{"formula": "TaPt₃(001) slab", "sg": "Pmmn", "xc": "DFT-r2SCAN", "specific surface energy [J/m2]": 1.95}
{"formula": "CsZn₄Ga₅Se₁₂(101̄) slab", "sg": "P1", "xc": "r²SCAN+rVV10", "specific surface energy [J/m2]": 0.58}
{"formula": "C14S4F8", "sg": "P21/c", "case": "(100) surface", "xc": "r²SCAN+D4", "specific surface energy [J/m2]": 0.08}
{"formula": "Li₂SrAg₂P₂(101̄1) slab", "sg": "R3̄m", "case": "film thickness 3.7 Å", "xc": "rev-vdW-DF2", "remark": "doubtful: it includes the strain energy of another functional's geometry", "specific surface energy [J/m2]": 1.08}
{"formula": "chalcopyrite Ga₀.₅Al₀.₅As(110) slab", "sg": "I4̄2d", "case": "film thickness 10.0 Å", "xc": "r²SCAN+SOC", "remark": "doubtful: it includes the strain energy of another functional's geometry", "specific surface energy [J/m2]": 0.80}
{"formula": "hexagonal Laves phase VBe₂(213̄0) slab", "xc": "DFT-r2SCAN", "specific surface energy [J/m2]": 3.07}
{"formula": "half-Heusler HfPdSn(110) slab", "case": "HfPdSn termination above HfPdSn", "xc": "DFT-r2SCAN", "specific surface energy [J/m2]": 1.87}
{"formula": "TbFe₄Al₈(100) slab", "sg": "I4/mmm", "xc": "DFT-r2SCAN", "specific surface energy [J/m2]": 1.64}
{"formula": "ordered Sr₀.₇₅Ca₀.₂₅O(100) slab", "sg": "Pm3̄m", "xc": "DFT-r2SCAN", "specific surface energy [J/m2]": 0.62}
{"formula": "La₅Mn₅O₁₆(011̄) slab", "sg": "P1", "xc": "DFT-r2SCAN", "specific surface energy [J/m2]": 1.27}
{"formula": "HfAl₂Ge₂(022̄1) slab", "sg": "P3̄m1", "xc": "DFT-r2SCAN", "specific surface energy [J/m2]": 0.85}
{"formula": "Sc2MgO", "sg": "P63/mmc", "case": "(20-21) surface", "xc": "r²SCAN+rVV10", "specific surface energy [J/m2]": 1.30}
{"formula": "KHf₄Nb₂N₉(001) slab", "sg": "C2/m", "xc": "DFT-r2SCAN", "remark": "may be polar", "specific surface energy [J/m2]": 0.72}
{"formula": "La₂Cu(SeO₃)₄(010) slab", "sg": "P2₁/c", "xc": "r²SCAN+U+rVV10", "remark": "perhaps lowered by a distortion", "specific surface energy [J/m2]": 0.66}
{"formula": "ScV₂Re₃C₄(101̄2) slab", "sg": "P6₃/mmc", "xc": "DFT-r2SCAN", "remark": "perhaps lowered by a distortion", "specific surface energy [J/m2]": 2.59}
{"formula": "beta-Ga2O3", "sg": "C2/m", "case": "(100) surface, ending in O over GaO", "xc": "DFT-r2SCAN", "specific surface energy [J/m2]": 0.68}
{"formula": "Mo₂O₃(101̄4) slab", "sg": "R3̄c", "xc": "DFT-r2SCAN", "specific surface energy [J/m2]": 2.28}
{"formula": "HfTiN", "sg": "Cmmm", "case": "(100) surface, ending in Ti over Hf2N2", "xc": "DFT-r2SCAN", "specific surface energy [J/m2]": 2.22}
{"formula": "LaPdCd₂(112) slab", "sg": "Cmcm", "case": "PdCd termination above LaCd", "xc": "DFT-r2SCAN", "specific surface energy [J/m2]": 0.97}
{"formula": "Ti₄WC₅(001) slab", "sg": "I4/m", "xc": "DFT-r2SCAN", "specific surface energy [J/m2]": 1.60}
{"formula": "monoclinic double perovskite Sr₂YNbO₆(101̄) slab", "xc": "r²SCAN+rVV10", "specific surface energy [J/m2]": 1.36}
{"formula": "DyTiSbO6", "sg": "P312", "case": "(2-1-12) surface", "xc": "DFT-r2SCAN", "specific surface energy [J/m2]": 1.16}
{"formula": "Ag16Cu8PdO4(PO4)7", "sg": "P1", "case": "(110) surface", "xc": "DFT-r2SCAN", "remark": "perhaps lowered by a distortion", "specific surface energy [J/m2]": 0.47}
{"formula": "LaNiGa(112̄0) slab", "sg": "P6₃/mmc", "case": "film thickness 6.4 Å", "xc": "DFT-r2SCAN", "specific surface energy [J/m2]": 1.26}
{"formula": "Co₃Al₂B₂(110) slab", "sg": "Cmmm", "case": "half a plane of Co termination above Co and B", "xc": "DFT-r2SCAN", "specific surface energy [J/m2]": 2.63}
{"formula": "KVO3", "sg": "Pbcm", "case": "(130) surface", "xc": "r²SCAN+U", "specific surface energy [J/m2]": 0.35}
{"formula": "Al2Cr3N6", "sg": "P6322", "case": "(10-13) surface", "xc": "DFT-r2SCAN", "remark": "may be polar", "specific surface energy [J/m2]": 2.36}
{"formula": "Rh(0001) slab", "sg": "R3̄m", "case": "film thickness 6.5 Å", "xc": "DFT-HSE06", "remark": "doubtful: it includes the strain energy of another functional's geometry", "specific surface energy [J/m2]": 1.94}
{"formula": "Ni3CuAl4", "sg": "Im-3m", "case": "(211) surface, no spin", "xc": "DFT-r2SCAN", "specific surface energy [J/m2]": 1.88}
{"formula": "Ba3Ge2B6O16", "sg": "P-1", "case": "(110) surface", "xc": "DFT-r2SCAN", "remark": "may be polar", "specific surface energy [J/m2]": 0.82}
{"formula": "Ga(NO₂)(NO₃)₄(101̄) slab", "sg": "C2", "xc": "r²SCAN+rVV10", "remark": "may be polar", "specific surface energy [J/m2]": 0.54}
{"formula": "PtPHS(101) slab", "sg": "Pc", "xc": "DFT-r2SCAN", "remark": "may be polar", "specific surface energy [J/m2]": 0.73}